Computed values

- tetragonal BaMgZrSe4 (space group P4/nbm): r2SCAN+SOC unit-cell volume (Z = 2) 456.3 Å³
- orthorhombic Cu2SeCl2 (space group Pmmm): rev-vdW-DF2 unit-cell volume 115.9 Å³, number of formula units Z 1
- tetragonal FeCo2NiN (space group P4/mmm): DFT-r2SCAN volume of the unit cell 51.60 Å³, number of atoms in the cell 5
- monoclinic ordered Hf0.25Ti0.75NBr (space group Pm): HSE06+D3(BJ) unit cell volume 192.1 Å³, number of atoms in the cell 12, volume per atom 16.01 Å³
- monoclinic InGa2N3 (space group Cm): DFT-PBE unit cell volume 315.5 Å³, number of atoms in the cell 24
- trigonal InGa3PSb3 (space group P3m1): DFT-PBEsol unit cell volume 222.4 Å³, number of formula units Z 1
- orthorhombic KHgF3 (space group Pnma): DFT-r2SCAN cell volume V 343.8 Å³, number of atoms in the cell 20
- Magnéli phase tetratitanium heptoxide: revTPSS unit cell volume (Z = 2) 233.0 Å³
- TiCoIrAl (space group Pmmm): PET-OMat-S (machine-learned potential) cell volume V 54.65 Å³, number of atoms in the cell 4, volume per atom 13.66 Å³
- orthorhombic RbNaBi2Ti4O12 (space group Amm2): DFT-HSE06 conventional cell volume 539.1 Å³, number of formula units Z 2, volume per atom 13.48 Å³
- tetragonal RuRhPt2 (space group P4mm): DFT-r2SCAN volume of the unit cell 57.76 Å³, number of atoms in the cell 4, volume per atom 14.44 Å³
- orthorhombic perovskite ScVO3: CHGNet 0.3.0 (machine-learned potential) unit cell volume 215.8 Å³, number of formula units Z 4
- K3UCl6 (space group P21/c): r2SCAN+U unit cell volume (Z = 2) 650.4 Å³
- orthorhombic MgHg3STe3 (space group Pmm2): PET-OMAD-S (machine-learned potential) cell volume V 250.7 Å³, number of formula units Z 1
- Sc3In2AlN6 (space group P2/m): PET-OMat-S+D3(BJ) (machine-learned potential) unit cell volume 134.9 Å³, number of atoms in the cell 12
- hexagonal Zn3InBi3 (space group P-62m): r2SCAN+rVV10 unit cell volume (Z = 1) 166.6 Å³